{"compound": "Ni3LaGe2", "space_group": "P6_3/mmc", "method": "r2SCAN", "surface energy γ of the lowest-energy face in its most stable termination [J/m2]": 1.38, "work function of the most stable termination of the lowest-energy surface [eV]": 3.29}